crystal & space group & method & maximum thickness-shear electromechanical coupling coefficient k² [%] & maximum clamped-film piezoelectric constant e_31,f [C/m²] & largest energy harvesting figure of merit e_31,f²/ε [GPa] \\
\hline
In2Ag2SiS6 & Cc, no. 9 & DFT-r2SCAN & 2.7 & 0.23 & 0.6 \\
NiGeS & Pca21 & DFT-r2SCAN & 0.2 & 0.41 & 0.52 \\
SnAu2BaSeS3 & P1, no. 1 & r2SCAN+rVV10 and r2SCAN & 1.6 & 0.28 & 0.66 \\
half-Heusler BiNiSc & - & DFT-r2SCAN & 0.1 & 0.14 & 0.1 \\
Hf4CaSr3O12 & Pm, no. 6 & DFT-r2SCAN & 0.2 & 0.40 & 0.61 \\
wurtzite-stannite HgCu2GeS4 & Pmn21, no. 31 & DFT-r2SCAN & 1.9 & 0.44 & 1.4 \\
Sr2BiVO6 & Cmc21 & DFT-r2SCAN & 1.1 & 0.30 & 0.83 \\
AlZn2AgTe4 & I-42m, no. 121 & r2SCAN+rVV10 and r2SCAN & 0.0 & 0.04 & 0 \\